We ran DFT-HSE06 on Sr4MnN4 [Pnma] and found that its magnitude of the largest Mn magnetic moment within atomic spheres is 0.86 Bohr magnetons.
When AgCuI2Br6 [P-1] is calculated with DFT-HSE06, the magnitude of the largest Cu magnetic moment within atomic spheres is 0.52 Bohr magnetons, the magnitude of the largest Ag magnetic moment within atomic spheres is 0.21 Bohr magnetons and the magnitude of the largest I magnetic moment within atomic spheres is 0.11 Bohr magnetons.